Calculated properties

1. Eu(BH4)2 (Pbcn): DFT (r2SCAN) saturation magnetization 0.78 T